{"formula": "Ga8As7P", "sg": "F-43m", "case": "at 600 K", "xc": "r2SCAN", "phonon frequency below which 50% of the heat is carried [cm-1]": 48, "phonon frequency below which 90% of the heat is carried [cm-1]": 109}